Calculated properties

Crystal  Symmetry  Theory  Result
Sc3InAlN5  I4mm  DFT (LDA)  unit cell volume 215.2 Å³; number of formula units Z 2
Si3Ge8C  Pm, no. 6  DFT (LDA)  unit cell volume 234.0 Å³; number of formula units Z 1; volume per atom 19.50 Å³
Fe2PtNi  P2/m, no. 10  optB88-vdW  unit cell volume 50.86 Å³; number of atoms in the cell 4
Ni8B3C  P422, no. 89  HISS  unit cell volume (12 atoms) 99.93 Å³; volume per atom 8.327 Å³
ZrMoS4  Cm  optB88-vdW  unit cell volume (12 atoms) 241.6 Å³; volume per atom 20.14 Å³
NiSe2  Pa-3, no. 205  rVV10  unit cell volume (Z = 4) 218.0 Å³
ordered Ta0.25Nb0.75  Fm-3m, no. 225  DFT-PBEsol  unit cell volume 280.8 Å³; number of atoms in the cell 16
K3Lu2Zn5Ge5  P-6m2, no. 187  DFT-r2SCAN  unit cell volume 359.8 Å³; number of atoms in the cell 15